First-principles data

Calculations on BaSrPd2Zn2 (P-3m1) with r²SCAN yield a C11 of 88.5 GPa, a C12 of 55.3 GPa, a C13 of 33.8 GPa, a C33 of 58.3 GPa, a C44 of 23.5 GPa and a C14 of 1.0 GPa.

With GGA-PBEsol, we obtain for Ba3Si5 (P-62m) a formation enthalpy of -0.43 eV/atom.

Calculations on glassy Ti18.5Hf8.4Ta5.5O67.6 with r²SCAN+rVV10 (remark: a learned potential made the glass) yield an average Hf Born effective charge Z* of 5.42 e, an average O Born effective charge Z* of -2.59 e, an average Ta Born effective charge Z* of 6.31 e and an average Ti Born effective charge Z* of 5.15 e.

With HSE06, we obtain for Sr2CuO2F2 (I4/mmm) a high-frequency dielectric constant ε∞ of 3.51, a RI of 1.87, a birefringence δ of 0.336, a sub-bandgap reflectance of 0.092 and an electronic polarizability αe of 10.9 Å³ per formula unit.

With r²SCAN with HSE06's shift, we obtain for glassy Hf–La–Al–O–N (19 at.% Hf, 11.3 at.% La, 10.1 at.% Al, 38.8 at.% O and 20.9 at.% N) (remark: a learned potential made the glass) a computed Tauc gap of 3.50 eV and a RI at 633 nm of 2.221.

With r²SCAN+U, we obtain for NiAlBO4 (Pnma) a crystal density of 4.43 g/cm^3 and an energy above the convex hull of competing phases of -3 meV/atom.

Calculations on MoP4O12 (P-1) with r²SCAN+U and HSE06 yield a vibrational frequency with the highest IR intensity of 951 cm^-1, an IR intensity of the most intense mode of 4605 km/mol, a summed IR intensity ΣI_IR of 18352 km/mol and a highest infrared-active longitudinal optical mode frequency of 1376 cm^-1.

Calculations on Fe2Co9Pd (P3m1) (uniaxially strained by -1% along [0001]) with EAM (force field) yield an average volume per atom of 11.5 Å³/atom.